First-principles data

We ran DFT-PBEsol on ScInTa2O8 (Cm) and found that its cell volume is 306.4 Å³, its number of formula units Z is 2 and its volume per atom is 12.77 Å³.
We ran r2SCANh on Ba3PbSn12O16 (P-6) and found that its cell volume is 611.2 Å³ and its number of formula units Z is 1.
We ran MACE-MPA-0+D3(BJ) (machine-learned potential) on CsTlTeSe2 (C2/m) and found that its cell volume is 731.7 Å³ and its number of formula units Z is 4.
We ran DFT-r2SCAN on Cs2AgAlC6 (Amm2) and found that its cell volume (20 atoms) is 549.8 Å³.
We ran SevenNet-0+D3(BJ) (machine-learned potential) on Pt3S4O2 (R3) and found that its cell volume (hexagonal axes, 27 atoms) is 423.6 Å³.
When CdGa2Se4 (P-42m) is calculated with DFT-PBEsol, the cell volume (7 atoms) is 177.0 Å³.
We ran HISS on Ga2PSb (R3m) and found that its cell volume (hexagonal axes) is 575.6 Å³ and its number of formula units Z is 6.
When LiLa3GeS7 (P6_3) is calculated with DFT-r2SCAN, the cell volume is 547.4 Å³ and the number of atoms in the cell is 24.